formula; symmetry; functional; result
C₂₂H₂₈Ag₂N₄O₁₀S₂; P1̄; r2SCAN+rVV10; "ΔE_hull 196 meV per atom; cohesion energy 4.69 eV atom⁻¹; theoretical density 2.00 g/cc"
potassium lithium yttrium chloride (KLi₂YCl₆); R3; r2SCAN+rVV10; "ΔE_hull 43 meV per atom; cohesion energy 4.02 eV atom⁻¹; theoretical density 2.45 g/cc"
Sr₂CaSbN; P4/mmm; r2SCAN+rVV10; "ΔE_hull 16 meV per atom; cohesion energy 3.95 eV atom⁻¹; theoretical density 4.50 g/cc; ΔEf with SOC -1.207 eV atom⁻¹"
Na2PuSe3; C2/m; r2SCAN+rVV10; "ΔE_hull 0.0 meV per atom; cohesion energy 3.88 eV atom⁻¹; theoretical density 5.71 g/cc; ΔEf with SOC -1.550 eV atom⁻¹"
CsKSnTeSe₂; P1̄; r2SCAN+rVV10; "ΔE_hull 20 meV per atom; cohesion energy 3.17 eV atom⁻¹; theoretical density 4.17 g/cc; ΔEf with SOC -0.988 eV atom⁻¹"
Th(HSO₄)₂(SO₄); P1̄; DFT-r2SCAN; "ΔE_hull 0.0 meV per atom; cohesion energy 4.83 eV atom⁻¹; theoretical density 3.82 g/cc; ΔEf with SOC -1.852 eV atom⁻¹"
Tl3PaGe2Te6; C2/m; r2SCAN+rVV10; "ΔE_hull 12 meV per atom; cohesion energy 3.54 eV atom⁻¹; theoretical density 7.45 g/cc; ΔEf with SOC -0.423 eV atom⁻¹"
K₃ReTeO₈; R3m; DFT-r2SCAN; "ΔE_hull 21 meV per atom; cohesion energy 4.47 eV atom⁻¹; theoretical density 4.09 g/cc; ΔEf with SOC -1.757 eV atom⁻¹"
NaFeVS3; P21/m; DFT-r2SCAN; "ΔE_hull 22 meV per atom; cohesion energy 4.28 eV atom⁻¹; theoretical density 3.19 g/cc"
thallium cobalt chromium chloride (TlCo₂CrCl₈); R3̄; r2SCAN+U+rVV10; "ΔE_hull 79 meV per atom; theoretical density 3.89 g/cc; ΔEf with SOC -1.119 eV atom⁻¹"
ordered Cs₀.₅Rb₀.₅FeSe₂; C2; r2SCAN+rVV10; "ΔE_hull 4 meV per atom; cohesion energy 3.73 eV atom⁻¹; theoretical density 4.40 g/cc"
LiSrIBr₂; P2₁/m; r2SCAN+rVV10; "ΔE_hull 72 meV per atom; cohesion energy 3.55 eV atom⁻¹; theoretical density 3.55 g/cc; ΔEf with SOC -1.942 eV atom⁻¹"